1. NaTlI2 [R-3m]: r²SCAN+rVV10 shifted to the HSE06 gap refractive index at 589 nm (across c) 2.21, refractive index at 589 nm (along c) 2.30
2. tetragonal NiRh2Ge [P4/mmm, tetragonal]: PET-OMat-S (machine-learned potential) lowest optical phonon at the zone centre (negative if imaginary) 102.5 cm⁻¹
3. ZnGeP2 [Fdd2]: r2SCAN median energy of the optical transitions 4.476 eV
4. trigonal W7V2 [P-3m1, trigonal]: r2SCAN field gradient Vzz (V) 0.14 ×10²¹ V/m², field gradient's asymmetry (V) 0.00, quadrupole coupling size (V) 0.174 MHz, highest NQR line (V) 0.037 MHz
5. CaCu9Ge4 [I4/mcm]: r2SCAN interband ε2 (3 eV) 12, interband ε2 (5 eV) 6.9
6. tetragonal NbSiO4 [I4_1/amd, tetragonal]: r²SCAN and HSE06 static dielectric constant 10.2
7. monoclinic Rh2K2GeO6 [C2/m, monoclinic]: r²SCAN shifted to the HSE06 gap refractive index at long wavelengths 2.06, electronic permittivity 4.23, refractive index at 589 nm 2.12, birefringence at long wavelengths 0.246, birefringence at 589 nm 0.281, Abbe number 24
8. ZrO2 (zirconia), interstitial Cu diffusion, monoclinic, 2+ charge state, unpaired electrons: 1: HSE06 (remark: In earlier runs, with structures that HSE06 relaxed itself, its barrier was 2.87 eV, so r2SCAN's may not suit this or the later methods; this method missed its lab check) migration barrier (in all three dimensions) 3.04 eV
9. monoclinic VAg2F6 [P2_1/c, monoclinic]: r²SCAN+U shifted to the HSE06 gap onset of direct absorption at 1 per μm 3.18 eV, computed onset above band gap 0.09 eV, onset of direct absorption at 10 per μm 4.01 eV, direct absorption at 589 nm 0.00 per μm, efficiency of an ideal solar cell 0.5 μm thick by direct absorption 2.5 %
10. tetragonal InPd6Cr [P4/mmm, tetragonal]: r2SCAN net magnetic moment 0.00 μB/atom
11. tetragonal ordered MgTe0.8S0.2 [I-4m2, tetragonal], T = 300 K: r²SCAN+rVV10 frequency below which heat is carried (50%) 36 cm-1, frequency below which heat is carried (90%) 78 cm-1
12. cubic Au3Cr [Pm-3m, cubic]: SevenNet-l3i5 (machine-learned potential) lowest optical phonon at the zone centre (negative if imaginary) 53.18 cm⁻¹
13. Ge7Si9 [Pm], (001) surface, ending in Ge2Si2 over GeSi3, Ge3Si, GeSi3, Ge2Si2 and GeSi3, from the bulk band edges: HSE06 surface electron affinity 4.23 eV
14. triclinic C10H14CdN4O4 (011) [P-1, triclinic], terminated by H over H (out of NH2), C, C (out of CN), C, H, N (out of CN), NH (out of NH2), H and C: r²SCAN+rVV10 surface energy 0.16 J/m2
15. monoclinic Y2O4 [C2/m, monoclinic]: r²SCAN shifted to the HSE06 gap refractive index at 589 nm (along b) 1.88, refractive index at 589 nm (at 35° from c) 1.88, refractive index at 589 nm (at 28° from a) 2.03
16. ScWB4 [Pbam], interstitial H: r2SCAN volume that one added H atom takes up 2.0 Å³, change of the cell's net moment with one H atom added 0.00 μB
17. hexagonal Ga3CoHf3Ge2 [P-62m, hexagonal]: r2SCAN net magnetic moment 0.16 μB/atom
18. TiMoC2 [C2/m]: r2SCAN shear modulus 192 GPa, Young's modulus 471 GPa
19. triclinic AuPdF5 [P-1, triclinic], T = 300 K: r2SCAN median free path (heat carriers) 8.9 nm, median speed (heat carriers) 2.1 km/s, median lifetime (heat carriers) 4.1 ps
20. orthorhombic LaTiO2N (lanthanum titanium oxynitride) [I2_12_12_1, orthorhombic]: r²SCAN+SOC undoped conductivity over relaxation time (a, 900 K) 0.00093 ×10¹⁸ per Ω m s, undoped conductivity over relaxation time (b, 900 K) 0.0014 ×10¹⁸ per Ω m s, undoped conductivity over relaxation time (c, 900 K) 0.00030 ×10¹⁸ per Ω m s
21. rhombohedral InBiSe2 [R3m, rhombohedral]: r²SCAN and r²SCAN+rVV10 static dielectric constant 64.8
22. trigonal VMoCr2N4 [P3m1, trigonal], +2.4% equibiaxial strain in (0001), other strain components zero: TM computed band gap 0.00 eV
23. orthorhombic VCa3N3 [Cmcm, orthorhombic], p-type transport: HSE06+SOC highest power factor over relaxation time (300 K) 43 ×10¹⁰ W/(m K² s), highest power factor over relaxation time (600 K) 55 ×10¹⁰ W/(m K² s), highest power factor over relaxation time (900 K) 61 ×10¹⁰ W/(m K² s)
24. Mg2PtSn2 [C2/m]: r2SCAN interband ε2 (0.5 eV) 66, interband ε2 (0.75 eV) 33, interband ε2 (1 eV) 19, interband ε2 (1.25 eV) 16, interband ε2 (1.5 eV) 16, interband ε2 (2 eV) 18
25. hexagonal AuTi4AsN2 [P-6m2, hexagonal]: PBEsol computed band gap 0.00 eV
26. cubic PtTmSb [F-43m, cubic]: r2SCAN rms displacement along one axis at 0 K (Tm) 0.031 Å, rms displacement along one axis at 0 K (Pt) 0.032 Å, rms displacement along one axis at 0 K (Sb) 0.033 Å
27. cubic Al2NiRu [Fm-3m, cubic]: r2SCAN volume 12.5 Å³/atom
28. NbWIr6 [P4/mmm]: r2SCAN computed band gap with spin-orbit coupling 0.00 eV
29. GaPSeS3 [P1], at 300 K: r2SCAN cubic forces at classical thermal displacements percent of harmonic 16, four phonon percent of heat carrying phonons scattering 13, tunnelling percent of conductivity 1
30. cubic NiCuAc2O6 [Fm-3m, cubic]: HSE06 sizes of the largest moments within atomic spheres (Cu) 0.91 μB, sizes of the largest moments within atomic spheres (Ni) 0.86 μB, sizes of the largest moments within atomic spheres (O) 0.16 μB
31. monoclinic Pb2BaCs2Te4 [C2/m, monoclinic], shear strain of +2.4% between the [001] and [010] directions: HSE06 computed smallest direct gap 1.428 eV, hole mass (harmonic mean over directions) 0.949 m_e, energy relative to the unstrained cell 0.443 meV/atom, shear stress 0.132 GPa
32. Rb2AgAs [Cmcm], (110) surface: r²SCAN+rVV10 surface energy 0.43 J/m2